Calculated properties

CdHgS<sub>4</sub>Zn<sub>2</sub> [P-42m, No. 111] | DFT-PBEsol (remark: doubtful) | mean electronic dielectric constant ε<sub>∞</sub> 7.199 | directionally averaged long-wavelength refractive index 2.683
La2Pd3Ag [Pnma] | DFT (r2SCAN) | DOS at the Fermi level 0.54 per eV per atom
CrO<sub>6</sub>PdTi [P4<sub>2</sub>nm, No. 102] | DFT (r2SCAN) | ratio of bulk to shear moduli (K/G) 2.56 | longitudinal sound velocity v<sub>L</sub> 7.97 km s⁻¹ | shear-wave speed c<sub>s</sub> 4.04 km s⁻¹ | v<sub>m</sub> 4.53 km s⁻¹ | Debye temperature T<sub>D</sub> 623 K | amorphous limit of the lattice thermal conductivity 1.9 W/mK
Rb<sub>2</sub>TeCl<sub>6</sub>(110) [Fm-3m]/InP(110) [F-43m] heterostructure | r2SCAN+rVV10 with HSE06 band edges | valence band offset ΔE<sub>v</sub> (positive if lower in the substrate) -1.82 eV | conduction band offset ΔE<sub>c</sub> (positive if lower in the substrate) -0.127 eV
Co<sub>3</sub>Rh<sub>3</sub>W<sub>2</sub> [P-6m2, No. 187] | DFT (r2SCAN) | G-modulus 133 GPa | Young's modulus of elasticity 341 GPa | Poisson's ratio (μ) 0.29 | theoretical density 13.6 g/cm3 | incompressibility K 265 GPa | universal anisotropy index A^U 0.12
BaNbO<sub>6</sub>SrZr [F-43m, No. 216] | DFT (r2SCAN) | theoretical density 5.99 g/cm3 | energy relative to the most stable decomposition products 42 meV/atom | atomisation energy per atom 6.61 eV/atom | electronic DOS g(E<sub>F</sub>) 0.22 per eV per atom
delafossite CoO<sub>2</sub>Pd, (0001) surface plane, O-terminated, with Co beneath and, on the other side, Pd-terminated, with O beneath | r2SCAN+U | average surface formation energy 2.59 J/m2 | isotropic part of the mean tensile surface stress 1.7 N/m
Cl<sub>6</sub>Cs<sub>2</sub>KNp [R-3m, No. 166] | r2SCAN+U | VBM offset between the two spin channels 2.53 eV | energy separation between the spin-up and spin-down conduction band minima 0.46 eV
Cd<sub>3</sub>Se<sub>4</sub>TeZn<sub>2</sub> [Imm2, No. 44] | AMSET without the carriers' screening of phonons (r2SCAN's bands fitted to HSE06's, with spin-orbit coupling) | μ<sub>e</sub> (AMSET, 600 K) 172 cm2/V·s | AMSET-calculated power factor (PF) at 600 K, maximised over electron concentration 4.3 μW/(cm K²) | AMSET thermopower at n = 10¹⁹ cm⁻³ and T = 600 K -142 μV K⁻¹ | ZT at optimal n-type doping (T = 600 K, assumed κ<sub>L</sub>) 0.21 | μ<sub>e</sub> (AMSET, 600 K, second-best axis) 171 cm2/V·s | Fröhlich scattering rate for electrons in the pristine material at 600 K 75.5 per ps
CN<sub>2</sub>Zr<sub>8</sub> [C2/m, No. 12], (001) surface plane, Zr<sub>4</sub>N-terminated, with C beneath | DFT (r2SCAN) | N surface-atom displacement along the outward normal, referenced to the slab center -0.05 Å
Rb2AsBr5 [No. 107] | r2SCAN+rVV10 | m<sub>n</sub>* parallel to the (001) plane 0.58 mₑ | electron effective mass along the c axis 0.91 mₑ
AgCsHfS<sub>3</sub> [P2<sub>1</sub>/m, No. 11] | r2SCAN+rVV10 | hole mass along the b-axis 0.47 mₑ | effective hole mass m<sub>h</sub> parallel to [101] 1.3 mₑ